DFT results

- ThMgZn4 (space group P6/mmm): r²SCAN absorptive part of the interband relative permittivity at 3 eV 12, absorptive part of the interband relative permittivity at 5 eV 10